| formula | space group | method | shear modulus μ [GPa] | Young's modulus of elasticity [GPa] | transverse contraction ratio | calculated density [g/cc] | bulk modulus under hydrostatic loading [GPa] | universal elastic anisotropy index |
|---|---|---|---|---|---|---|---|---|
| Mn2Rh5ZnB2 | P4/mbm | DFT (r2SCAN) | 99.5 | 257 | 0.29 | 9.50 | 206 | 0.07 |
| barium gallate | Cmc21 | DFT (r2SCAN) | 37.3 | 96.9 | 0.30 | 5.29 | 77.3 | 0.21 |
| CdAlSbTe | R3m | r²SCAN+rVV10 | 22.1 | 57.7 | 0.31 | 5.11 | 49.4 | 0.65 |
| Cr1 Mg1 Se2 | P4/mmm | DFT (r2SCAN) | 46.6 | 115 | 0.24 | 4.95 | 73.9 | 0.16 |